According to HSE06, CsNaTe (cesium sodium telluride) in P4/nmm has a cell volume (Z = 2) of 244.3 Å³.
According to LDA, Ca₂SnGeP₄ in I4̄ has a cell volume of 375.1 Å³ and a number of formula units Z of 2.